Calculated properties

crystal; symmetry; functional; density of states within about 0.2 eV of the Fermi energy [states/eV per atom]; directionally averaged bare plasma frequency [eV]; Drude plasma frequency for light polarized in the basal plane [eV]; Drude ħω_p (c-axis component) [eV]; product of resistivity and electron mean free path, averaged over directions [10⁻¹⁶ Ω m²]; bulk resistivity × MFP, basal plane [10⁻¹⁶ Ω m²]
tetragonal CaTaIr2Al; No. 119; DFT (r2SCAN); 0.607; 3.655; 3.524; 3.904; 14.40; 15.38